Computed values

With hybrid DFT (HSE06), we obtain for rhombohedral MgZrO3 (magnesium zirconium oxide) (space group No. 161) a calculated minimum direct band gap of 6.46 eV and a calculated Eg (with SOC) of 6.44 eV.